Computed values

At the r2SCAN + SOC level, AlMn3 (space group I4/mmm, #139) shows a spin magnetisation of 0.44 T.

At the r2SCAN+rVV10 level, Cu3In2Sb4 (space group P3) shows a formation energy of -0.04 eV/atom.

According to DFT (r2SCAN), SnNi2Ti2 (space group P42/mnm, #136) has a states at the Fermi level of 0.46 per eV per atom.

According to r2SCAN+rVV10, CoMnTe (space group Cmcm) has a sizes of spin moments (with spin-orbit coupling, Co) of 0.89 μB and a sizes of spin moments (with spin-orbit coupling, Mn) of 3.46 μB.

According to r2SCAN+rVV10, Bi2RhMg6 (space group Immm, #71) has a mean interband ε2 from 800 to 2500 nm of 17.

At the hybrid DFT (HSE06) level, Cr3BO6 (space group Pnma) (remark: without scattering by spins) shows a lattice thermal conductivity along a at 300 K by the Boltzmann equation in HSE06 of 32.03 W/(m K), a lattice thermal conductivity along b at 300 K by the Boltzmann equation in HSE06 of 33.76 W/(m K), a lattice thermal conductivity along c at 300 K by the Boltzmann equation in HSE06 of 34.75 W/(m K), a mean lattice thermal conductivity with one isotope of each element at 300 K by the Boltzmann equation in HSE06 of 34.11 W/(m K) and a lattice thermal conductivity in its best direction at 300 K by the Boltzmann equation in HSE06 of 34.75 W/(m K).

According to hybrid DFT (HSE06), Ru2SnFe2Mg2O12 (space group C2/m, #12) has a calculated least direct gap of 0.76 eV.

At the r2SCAN+rVV10 level, dehydroxylated pyrophyllite (Al2Si4O11) (space group P-1, #2) shows a rms displacement at 298 K (O, a) of 0.099 Å, a rms displacement at 298 K (O, b) of 0.097 Å and a rms displacement at 298 K (O, c) of 0.102 Å.